{"compound": "LiYTiO4", "space_group": "Pnma, #62", "method": "r²SCAN", "unit cell volume [Å³]": 366.5, "number of formula units Z": 4, "volume per atom [Å³]": 13.09}
{"compound": "Co2Cu5", "space_group": "Immm, #71", "method": "PET-OMat-S (machine-learned potential)", "cell volume [Å³]": 161.6, "number of atoms in the cell": 14}